Computed values

Compound	Space group	Functional	Remark	Result
Li3NbS4	P-43m	DFT-r2SCAN	-	unit cell volume (Z = 1) 223.1 Å³
LuHfHO3	P21	DFT-r2SCAN	-	conventional cell volume (12 atoms) 142.8 Å³; volume per atom 11.90 Å³
AuBO2	C2/c	HSE06+D3	-	unit cell volume 214.4 Å³; number of formula units Z 4
Pd5Te2	C2/m	r2SCAN+rVV10	-	unit-cell volume 482.2 Å³; number of formula units Z 4
SrLa2P	R3m	r2SCAN+rVV10	-	unit cell volume (hexagonal axes, 12 atoms) 467.5 Å³; volume per atom 38.96 Å³
molybdenum monophosphide (MoP)	Fm-3m	PET-OMAD-S (machine-learned potential)	-	unit-cell volume (Z = 4) 117.6 Å³; volume per atom 14.70 Å³
V2WO7	P21	r2SCAN+U+rVV10	-	unit cell volume (Z = 4) 418.4 Å³
TmIn3	Pm-3m	vdW-DF3-opt2	-	unit-cell volume (4 atoms) 95.48 Å³
strontium bromoiodide (SrIBr)	Pnma	optB86b-vdW	-	unit cell volume (Z = 4) 394.4 Å³; volume per atom 32.87 Å³
Pd6S	P-3m1	DFT-r2SCAN	-	cell volume V 226.1 Å³; number of formula units Z 2
AlV2F9	P-3m1	r2SCAN+U	-	volume of the conventional unit cell 162.2 Å³; number of atoms in the cell 12; volume per atom 13.52 Å³
Y2ScHf3Ir6	Immm	DFT-HSE06	-	unit cell volume 430.6 Å³; number of atoms in the cell 24
Nb2CoIrPd8	P-4m2	SevenNet-l3i5 (machine-learned potential)	-	unit cell volume 192.3 Å³; number of formula units Z 1; volume per atom 16.02 Å³
FeIr2Rh	I-4m2	DFT (LDA)	doubtful	cell volume V 103.4 Å³; number of atoms in the cell 8
AgSbSn2O6	R3	CHGNet 0.3.0 (machine-learned potential)	-	unit cell volume (hexagonal axes, Z = 3) 453.0 Å³; volume per atom 15.10 Å³
In5P4As	Imm2	DFT-PBE	-	unit cell volume 541.0 Å³; number of formula units Z 2
HfMo2N	Cmmm	HSE03	-	unit-cell volume (8 atoms) 115.2 Å³; volume per atom 14.40 Å³
Sr2Hf3O8	C2/m	DFT-HSE06	-	unit cell volume (Z = 2) 394.9 Å³; volume per atom 15.19 Å³
MgCu2SiS3Se	Cm	DFT-PBEsol	-	volume of the unit cell (16 atoms) 306.3 Å³
NbMoW2	P4/mmm	DFT-PBEsol	-	cell volume V (Z = 1) 63.88 Å³; volume per atom 15.97 Å³
anatase HfO2	I41/amd	SevenNet-l3i5 (machine-learned potential)	-	conventional cell volume (12 atoms) 169.9 Å³
ScNiBeN	P4/nmm	DFT-PBE	-	unit cell volume (8 atoms) 88.16 Å³
Mg3Zn2STe4	R3m	DFT-PBEsol	-	unit-cell volume (hexagonal axes) 871.1 Å³; number of atoms in the cell 30
anatase-type stannic oxide	-	PET-OMat-S (machine-learned potential)	-	unit-cell volume 170.4 Å³; number of formula units Z 4